compound	space group	system	method	remark	result
cubic double perovskite Sr₂AlNbO₆	-	-3% equibiaxial strain in (001)	LAK	-	electron effective mass 0.91 electron masses
LaRhF₇	P2₁/c	-	r²SCAN	-	magnetic moment 0.0 μB per atom
ScAgZn₄	P6/mmm	-	r²SCAN	-	unscreened plasma energy of free electrons 5.17 eV; least unscreened plasma energy over polarisations 4.90 eV; lowest plasmon 3.69 eV; width of clear window above plasmon 0.00 eV; plasmonic quality −ε1/ε2 at 633 nm 0.52; sunlight absorbed by an opaque piece 34 %
BaGe₂O₅	Cmce	(001) facet, top layer Ba, then 2 O, from the bulk band edges	r²SCAN	-	surface electron affinity 2.2 eV
Hf₂NiP	P2₁/m	-	r²SCAN	-	computed band gap 0.0 eV
La₂Rh₂In	P4/mbm	-	r²SCAN	-	mean on site force constant (La) 73 N/m; mean on site force constant (Rh) 31 N/m; mean on site force constant (In) 63 N/m
InGeBi	Cm	-	r²SCAN	-	computed band gap 0.0 eV
CsRbHOCl	P1	-	LDA	doubtful: it includes the strain energy of another functional's geometry	formation energy -1.8 eV per atom
C₁₅H₁₃NO₇S	P1̄	-	r2SCAN+rVV10	-	quadrupole coupling size (S) 15.3 MHz; highest NQR line (S) 7.71 MHz
CuMoO₄-III	P1̄	(001) facet, 5.8 Å slab	HSE06	not the ground state; doubtful: two programs disagree under PBEsol	largest spin moment on one atom 0.787 μB
InHf₃S₆	R3̄m	(0001) facet	r²SCAN	on the second side of (0001), next to Hf and S	barrier to splitting gaseous H2 in r2SCAN 2.38 eV; energy of H2's fragments side by side in r2SCAN 2.18 eV; transition-state energy for splitting H2 in r2SCAN 2.38 eV
Ba3ZnRu2O9	P63/mmc	(0001) surface, ending in half a plane of Zn over 3 O, from the bulk band edges	r²SCAN	-	surface ionization energy 4.6 eV